First-principles data

According to r²SCAN+rVV10, Sr5Y2O8 in Cmcm has a volume of the conventional unit cell (60 atoms) of 954.6 Å³ and a volume per atom of 15.91 Å³.

At the r²SCAN+rVV10 level, Ge3C3Sb2 in P3 shows a cell volume V of 1619 Å³, a number of atoms in the cell of 80 and a volume per atom of 20.24 Å³.

At the r2SCAN meta-GGA level, CsRbNiC2 in P-6m2 shows a volume of the conventional unit cell (5 atoms) of 127.8 Å³.

According to r2SCAN meta-GGA, Y12Co5Bi in Immm has a conventional cell volume (Z = 2) of 904.7 Å³.

According to PET-OMat-S (machine-learned potential), YZr4O10 in I4/m has a volume of the conventional unit cell of 346.9 Å³ and a number of formula units Z of 2.

At the HSE06 hybrid DFT level, In4AsSb3 in Pmm2 shows a conventional cell volume of 265.5 Å³ and a number of formula units Z of 1.

At the HSE06 hybrid DFT level, HfTa in Fd-3m shows a unit-cell volume (16 atoms) of 320.8 Å³.

According to HSE06 hybrid DFT, MgMoN2 in P63mc has a cell volume of 84.90 Å³ and a number of atoms in the cell of 8.

According to AM05, Hf2TiMoSi8 in P2 has a cell volume of 174.1 Å³ and a number of atoms in the cell of 12.

According to r2SCAN meta-GGA, Hg3ZnSeTe3 in Cm has a volume of the conventional unit cell (16 atoms) of 514.0 Å³.

According to PET-OMAD-S (machine-learned potential), BC8 Si has a unit-cell volume (16 atoms) of 287.4 Å³.

According to r2SCAN meta-GGA, Sr2LaAl9 in R-3m has a unit cell volume (hexagonal axes) of 778.0 Å³ and a number of formula units Z of 3.

At the r2SCAN meta-GGA level, NaPb3PmO5 in Pmma shows a volume of the unit cell of 426.4 Å³, a number of atoms in the cell of 20 and a volume per atom of 21.32 Å³.

At the DFT-LDA level, Cu3Ag3Sn2 in R3m shows a unit cell volume (hexagonal axes, 24 atoms) of 375.3 Å³ and a volume per atom of 15.64 Å³.

At the DFT (PBEsol) level, Bi3O4I in P4/mmm shows a volume of the unit cell of 150.4 Å³, a number of formula units Z of 1 and a volume per atom of 18.80 Å³.

According to r²SCAN+U, MnFe2HfSb(PO4)6 in P1 has a volume of the conventional unit cell (Z = 1) of 447.6 Å³.

According to r2SCAN meta-GGA, ZnAs2 in I4122 has a cell volume (12 atoms) of 257.6 Å³.

At the r2SCAN meta-GGA level, CaB2C4 in Ama2 shows a unit cell volume (Z = 4) of 316.7 Å³.

At the DFT (PBEsol) level, RbMgCrCl6 in P312 shows a unit cell volume of 248.0 Å³ and a number of atoms in the cell of 9.

According to MACE-MPA-0 (machine-learned potential), AgMn2InTe4 in I-42m has a unit-cell volume (Z = 2) of 539.7 Å³.

At the DFT-LDA level, In2GaSb3 in P3m1 shows a unit-cell volume (12 atoms) of 381.0 Å³.

According to SevenNet-0 (machine-learned potential), Li4HgGeO4 in C2/m has a unit cell volume (20 atoms) of 225.3 Å³.

At the optB86b-vdW level, BaNi2Al2 in C2/m shows a volume of the conventional unit cell (10 atoms) of 202.2 Å³.

At the r2SCAN meta-GGA level, Y15AuTi15MoO56 in R-3m shows a cell volume (hexagonal axes, 264 atoms) of 3113 Å³.

At the r2SCAN meta-GGA level, CaPdSn2 in Cmcm shows a unit-cell volume of 371.8 Å³ and a number of formula units Z of 4.

According to DFT-LDA, A15 V3Ge in Pm-3n has a cell volume of 101.5 Å³ and a number of formula units Z of 2.

According to r2SCAN meta-GGA, monoclinic Y2O3 in C2/m has a conventional cell volume (30 atoms) of 412.5 Å³.

According to HSE06 hybrid DFT, Pb2ZrTiO6 in P4mm has a cell volume of 138.0 Å³, a number of atoms in the cell of 10 and a volume per atom of 13.80 Å³.

According to PET-OMat-S (machine-learned potential), KInSe2 in I-42d has a volume of the unit cell (Z = 4) of 554.1 Å³ and a volume per atom of 34.63 Å³.

According to optB88-vdW, In4AlAs5 in R3m has a unit cell volume (hexagonal axes) of 859.5 Å³, a number of formula units Z of 3 and a volume per atom of 28.65 Å³.

According to r2SCAN meta-GGA, KBa7Hf8N16 in R-3m has a unit cell volume (hexagonal axes) of 1485 Å³ and a number of formula units Z of 3.

According to DFT (PBEsol), Rb2PdF6 in Fm-3m has a volume of the unit cell of 627.0 Å³ and a number of formula units Z of 4.